{"compound": "BaCuSn2Ge", "space_group": "I4mm", "method": "LAK", "remark": "doubtful: it includes the strain energy of another functional's geometry", "heat of formation [eV/atom]": -0.3}
{"compound": "Ag2SnTeSe2", "space_group": "Cmc2_1", "method": "r2SCAN+SOC", "remark": "The undoped crystal's own electrons and holes change the coefficient by 10 μV/K or more up to 10¹⁸ per cm³ at 300 K, up to 10¹⁹ at 600 K and up to 10²⁰ at 900 K, and the second set's often at heavier doping and lower temperature too. Those values, of which some even have their sign reversed, hang on the gap, and on giving electrons and holes the same relaxation time. r2SCAN usually makes a gap too narrow. HSE06 gives these bands a gap of 0.63 eV", "Seebeck coefficient along a at zero doping and T = 300 K [uV/K]": -301, "Seebeck coefficient along a at zero doping and T = 600 K [uV/K]": -179, "Seebeck coefficient along a at zero doping and T = 900 K [uV/K]": -151, "Seebeck coefficient along b at zero doping and T = 300 K [uV/K]": -244, "Seebeck coefficient along b at zero doping and T = 600 K [uV/K]": -129, "Seebeck coefficient along b at zero doping and T = 900 K [uV/K]": -94}
{"compound": "C6H15ClN2O", "space_group": "P2_1", "method": "r2SCAN+rVV10", "nearest-neighbour bond length d(H–N) [Å]": 1.01, "nearest-neighbour bond length d(C–H) [Å]": 1.09, "nearest-neighbour bond length d(C–O) [Å]": 1.25, "nearest-neighbour bond length d(H–Cl) [Å]": 2.08}
{"compound": "SnBrCl", "space_group": "Cmmm", "method": "rev-vdW-DF2", "electron band mass [m0]": 0.30}
{"compound": "Ti6MnBi2", "space_group": "P-62m", "method": "r2SCAN", "largest local spin moment inside an integration sphere [Bohr magnetons]": 2.41}
{"compound": "InSb2Se", "system": "two-dimensional crystal, parallel bilayer, Sb-on-In stacking", "method": "HSE03", "remark": "doubtful", "work function Φ [eV]": 5.4}
{"compound": "Ba2Mg3In", "space_group": "R-3m", "system": "lattice fixed to that of Ba2Mg3Al", "method": "PBEsol", "frequency of the lowest Γ-point optical mode (negative values denote imaginary frequencies) [cm⁻¹]": 82.95}
{"compound": "TaMoAs2", "space_group": "P-3m1", "system": "Ti_Mo, 1 in every 9 substituted", "method": "HSE06", "electronic density of states near the Fermi level (within about 0.4 eV) [states/eV per atom]": 0.335}
{"compound": "Cs2RbLuF6", "space_group": "Fm-3m", "method": "r2SCAN", "energy above the hull (EAH) [meV per atom]": 7, "atomisation energy per atom [eV/atom]": 4.73, "density [g/cm³]": 4.84}
{"compound": "Fe2Sn", "space_group": "Pnma", "method": "r2SCAN", "principal component of the electric field gradient at the tin site [×10²¹ V/m²]": 8.97, "quadrupole asymmetry parameter for tin": 0.37}
{"compound": "Rb2HfO3", "space_group": "Cmcm", "method": "r2SCAN", "electron effective mass along the a axis [m0]": 0.44, "me* along c [m0]": 0.44, "me* along b [m0]": 0.46}
{"compound": "Ca2Pd4SnGe3", "space_group": "P-4m2", "method": "r2SCAN", "nearest-neighbour bond length d(Pd–Ge) [Å]": 2.45, "nearest-neighbour bond length d(Pd–Sn) [Å]": 2.65, "nearest-neighbour bond length d(Ca–Pd) [Å]": 3.26}